First-principles data

Rh3Si4(001) surface [#62], Si-terminated, with Rh (out of RhSi), a half layer of Rh, Si, Si, Si (out of RhSi), Rh and Si beneath / DFT (r2SCAN) / surface formation energy: 1.93 J/m^2
Cu2CdGeSeTe3(010) surface [#8], 8.5 Å film / DFT (r2SCAN) / surface formation energy: 0.47 J/m^2